DFT results

P-6m2 WC(10-10) on Pm-3m PrHg(100)
functional: r2SCAN+rVV10
ideal work of separation (W<sub>sep</sub>): 3.59 J/m²
shortest interatomic distance across the interface: 2.36 Å
CPD: 2.38 eV

F-43m BP(110) on P21/c Sr2B2O5(001)
functional: r2SCAN+rVV10
ideal work of separation (W<sub>sep</sub>): 0.86 J/m²
shortest interatomic distance across the interface: 1.49 Å
dipole potential step across the interface: 2.11 eV

Cs<sub>2</sub>PbCl<sub>6</sub>(100) [Fm-3m] on KAlF<sub>4</sub>(001) [P4/mbm]
functional: r2SCAN+rVV10
ideal work of separation (W<sub>sep</sub>): 0.15 J/m²
shortest interatomic distance across the interface: 3.12 Å
dipole potential step across the interface: 0.53 eV

TiC(100) [Fm-3m] on Er(0001) [P6<sub>3</sub>/mmc]
functional: r2SCAN+rVV10
ideal work of separation (W<sub>sep</sub>): 3.01 J/m²
shortest interatomic distance across the interface: 2.39 Å
CPD: 1.19 eV

CdGeAs<sub>2</sub>(100) [I-42d] on FeSe<sub>2</sub>(101) [Pnnm]
functional: r2SCAN+rVV10
ideal work of separation (W<sub>sep</sub>): 0.85 J/m²
shortest interatomic distance across the interface: 2.34 Å
dipole potential step across the interface: -0.09 eV

LaYO<sub>3</sub>(100) [Pnma] on RbO(001) [Immm]
functional: r2SCAN+rVV10
ideal work of separation (W<sub>sep</sub>): 0.259 J/m²
shortest interatomic distance across the interface: 2.95 Å
dipole potential step across the interface: 1.05 eV

CuGaS<sub>2</sub>(110) [I-42d] on Xe(110) [Fm-3m]
functional: r2SCAN+rVV10
ideal work of separation (W<sub>sep</sub>): 0.121 J/m²
shortest interatomic distance across the interface: 3.79 Å
dipole potential step across the interface: 0.165 eV

Pm-3m HoRh(110) on Cmcm TlI(010)
functional: r2SCAN+rVV10
remark: this method failed a lab check: work of separation
ideal work of separation (W<sub>sep</sub>): 1.06 J/m²

AgAlTe<sub>2</sub>(101) [I-42d] on GeSe(001) [Pnma]
functional: r2SCAN+rVV10
ideal work of separation (W<sub>sep</sub>): 0.307 J/m²
shortest interatomic distance across the interface: 2.54 Å
dipole potential step across the interface: 0.164 eV

Pm-3m FeNi3(111) on R-3m SnSb2Te4(0001)
functional: r2SCAN+rVV10
remark: this method failed a lab check: work of separation
ideal work of separation (W<sub>sep</sub>): 1.48 J/m²

Si(100) [Fd-3m] on CaMg<sub>2</sub>Sb<sub>2</sub>(0001) [P-3m1]
functional: r2SCAN+rVV10
ideal work of separation (W<sub>sep</sub>): 0.97 J/m²
shortest interatomic distance across the interface: 2.59 Å
dipole potential step across the interface: 1.31 eV

R32 Ni3Se2(10-11) on F-43m AlAs(110)
functional: r2SCAN+rVV10
remark: this method failed a lab check: work of separation
ideal work of separation (W<sub>sep</sub>): 0.72 J/m²